Crystal; Symmetry; Method; Result
Ba2MgZrSe5; Cmc21; r2SCAN+rVV10; "shortest Mg–Se distance 2.48 Å; shortest Zr–Se distance 2.61 Å; shortest Ba–Se distance 3.17 Å"
La2Au3ZnAl4; P-4m2; r2SCAN meta-GGA; "shortest Au–Al distance 2.54 Å; shortest Zn–Al distance 2.61 Å; shortest La–Al distance 3.35 Å"
SrLa5Sn3; P6_3/mcm; r2SCAN meta-GGA; "shortest La–Sn distance 3.26 Å; minimum La–La interatomic distance 3.51 Å; minimum Sr–Sr interatomic distance 3.51 Å"
Sr4V4O11; Pm; r2SCAN+U; "shortest V–O distance 1.81 Å; shortest Sr–O distance 2.55 Å"
Ag2NiNpO6; R-3; r2SCAN+U; "shortest Np–O distance 2.02 Å; shortest Ni–O distance 2.04 Å; shortest Ag–O distance 2.25 Å"
K3La2PaSe6; C2/m; r2SCAN+rVV10; "shortest Pa–Se distance 2.93 Å; shortest La–Se distance 3.02 Å; shortest K–Se distance 3.28 Å"
C8H2Ni2O6; R3m; r2SCAN+rVV10; "shortest H–C distance 1.08 Å; shortest C–O distance 1.26 Å; minimum C–C interatomic distance 1.38 Å; shortest Ni–O distance 1.95 Å"
SrAuAl4Ge2; R-3m; r2SCAN meta-GGA; "shortest Al–Ge distance 2.58 Å; shortest Au–Al distance 2.59 Å; shortest Sr–Ge distance 3.18 Å"
AgNbS4; P1; r2SCAN meta-GGA; "minimum S–S interatomic distance 2.04 Å; shortest Ag–S distance 2.41 Å; shortest Nb–S distance 2.52 Å"
Zr2NiPt9; P4/mmm; r2SCAN meta-GGA; "shortest Ni–Pt distance 2.76 Å; minimum Pt–Pt interatomic distance 2.76 Å; shortest Zr–Pt distance 2.79 Å"
CsNaTiTe3; C2/c; r2SCAN+rVV10; "shortest Ti–Te distance 2.55 Å; shortest Na–Te distance 3.02 Å; shortest Cs–Te distance 3.80 Å"
Mg2Zn2Ga; Immm; r2SCAN meta-GGA; "minimum Zn–Zn interatomic distance 2.41 Å; shortest Zn–Ga distance 2.49 Å; shortest Mg–Zn distance 2.87 Å"
Sn2TeSe2; Immm; r2SCAN+rVV10; "shortest Sn–Se distance 2.78 Å; shortest Sn–Te distance 2.99 Å"
Fe3NiRh12; P4/mmm; r2SCAN meta-GGA; "shortest Ni–Rh distance 2.65 Å; minimum Rh–Rh interatomic distance 2.65 Å; shortest Fe–Rh distance 2.66 Å"
Rb2SrMgH6; Fm-3m; r2SCAN meta-GGA; "shortest Mg–H distance 2.01 Å; shortest Sr–H distance 2.41 Å; shortest Rb–H distance 3.13 Å"
Pt2Ga; Pmma; r2SCAN meta-GGA; shortest Pt–Ga distance 2.53 Å
Ag5Zn; R32; r2SCAN meta-GGA; "minimum Ag–Ag interatomic distance 2.85 Å; shortest Ag–Zn distance 2.87 Å"
LaScPt2Ge2; P-3m1; r2SCAN meta-GGA; "shortest Pt–Ge distance 2.53 Å; shortest Sc–Pt distance 2.87 Å; shortest La–Ge distance 3.29 Å"
Zr5Co6Zn; Immm; r2SCAN meta-GGA; "shortest Zr–Co distance 2.65 Å; shortest Co–Zn distance 2.77 Å"
Y2RhBi; P21/m; r2SCAN+rVV10; "shortest Y–Rh distance 2.84 Å; shortest Rh–Bi distance 2.96 Å"
SrPd2As2; P4/nmm; r2SCAN meta-GGA; "shortest Pd–As distance 2.51 Å; shortest Sr–As distance 3.35 Å"
Mg4GaGe3; Pmm2; r2SCAN meta-GGA; "shortest Ga–Ge distance 2.54 Å; minimum Ge–Ge interatomic distance 2.58 Å; shortest Mg–Ga distance 2.71 Å; shortest Mg–Ge distance 2.71 Å"
BaHg3Sb; I4mm; r2SCAN+rVV10; "shortest Hg–Sb distance 2.80 Å; minimum Hg–Hg interatomic distance 2.86 Å; shortest Ba–Sb distance 3.73 Å"
Hf3N4; C2/m; r2SCAN meta-GGA; shortest Hf–N distance 2.10 Å
Zr3Bi; P4/mmm; r2SCAN meta-GGA; "shortest Zr–Bi distance 3.16 Å; minimum Zr–Zr interatomic distance 3.16 Å"
K2Mn2C12O12·2H2O; P21/c; r2SCAN+rVV10; "shortest H–O distance 0.97 Å; shortest C–O distance 1.24 Å; minimum C–C interatomic distance 1.39 Å; shortest Mn–O distance 2.06 Å; shortest K–O distance 2.68 Å"
YSc2Mg9; R-3m; r2SCAN meta-GGA; "minimum Mg–Mg interatomic distance 2.89 Å; shortest Sc–Mg distance 3.37 Å; shortest Y–Mg distance 3.41 Å"
Y4CAsSe2; P2/m; r2SCAN meta-GGA; "shortest Y–C distance 2.57 Å; shortest Y–As distance 2.79 Å; shortest Y–Se distance 2.86 Å"
CdSO4·H2O; P2_1/c; r2SCAN meta-GGA; "shortest H–O distance 0.99 Å; shortest S–O distance 1.46 Å; shortest Cd–O distance 2.26 Å"
Ho4CoCd; F-43m; r2SCAN meta-GGA; "shortest Ho–Co distance 2.71 Å; minimum Cd–Cd interatomic distance 3.00 Å; shortest Ho–Cd distance 3.20 Å"
Ca2Pd3ZnAs4; P-4m2; r2SCAN meta-GGA; "shortest Pd–As distance 2.46 Å; shortest Zn–As distance 2.59 Å; shortest Ca–As distance 3.23 Å"
MnNb4S8; P63/mmc; r2SCAN meta-GGA; "shortest Nb–S distance 2.45 Å; shortest Mn–S distance 2.51 Å"